Formula & Symmetry & Theory & Coefficient of the T-linear term in the electronic heat capacity [mJ/(mol K²)] \\
\hline
RhCo$_3$Ni$_2$Ga$_6$ & I4/mmm & PBEsol+DMFT & 30.50 \\